sX-LDA run on BiInF6 in R-3 (remark: doubtful: it relaxed to a cell whose proportions differ from the given one's by over 8%) finished: computed smallest direct gap = 6.172 eV, hole mass (harmonic mean over directions) = 0.992 m_e
DFT (r2SCAN) run on YPtSn in Pnma finished: energy of formation = -1.17 eV per atom
r2SCAN+rVV10 with HSE06 band edges run on K3AlAs2 in P-1, interstitial H, growth conditions giving the lowest defect formation energy (remark: further charges may be stable) finished: formation energy with Fermi level at valence band top (charge +1) = 0.20 eV, formation energy with Fermi level at valence band top (charge -1) = 0.97 eV
SOGGA11 run on Sn2GeSe3 in P3m1, (11-20) in-plane biaxial strain of +1.6%, no out-of-plane cell relaxation (remark: doubtful: differences from other cells or methods may come from unequal k-meshes, smearings or other settings) finished: lowest optical phonon at the zone centre (negative if imaginary) = 72.96 cm⁻¹
r2SCAN+rVV10 with HSE06 band edges run on zinc-blende CdSe, Cd vacancy defect finished: unpaired electrons (charge -1) = 1, unpaired electrons (charge -2) = 0.00
DFT (r2SCAN) run on ScZr4Te8(001) in C2/m finished: surface energy = 0.39 J/m²
DFT (r2SCAN) run on Ir6Al2B in Fm-3m finished: density = 16.61 g/cm³, mean distance to the nearest neighbour = 2.200 Å, lattice constant a = 7.869 Å, mean distance from the Ir site to its first shell of neighbours = 2.034 Å
DFT (r2SCAN) run on BaSrZn2 in Pmc21 finished: field gradient's asymmetry (Ba) = 0.30, field gradient's asymmetry (Sr) = 0.48